First-principles data

Q: What does r²SCAN with HSE06's shift give for Si-doped In$_{2}$O$_{3}$ glass (20 cation % Si) (remark: a learned potential made the glass)?
A: The computed E$_{Tauc}$ is 2.492 eV and the refractive index (633 nm) is 1.990.

Task: estimate the r²SCAN with HSE06's shift result for (Hf$_{0.71}$Ti$_{0.29}$)O$_{2}$ glass (remark: a learned potential made the glass).
Answer: computed E$_{Tauc}$ 4.299 eV and refractive index (633 nm) 2.182

Task: estimate the r²SCAN with HSE06's shift result for amorphous Sb42Ge18Se40 (remark: a learned potential made the glass; this method failed a lab check: Tauc gap, between like materials).
Answer: computed E$_{Tauc}$ 0.548 eV

Q: What does r²SCAN with HSE06's shift give for Al$_{13.3}$Zr$_{11.5}$Hf$_{8.1}$La$_{4.1}$O$_{58.6}$N$_{4.4}$ glass (remark: a learned potential made the glass)?
A: The computed E$_{Tauc}$ is 4.692 eV and the refractive index (633 nm) is 2.039.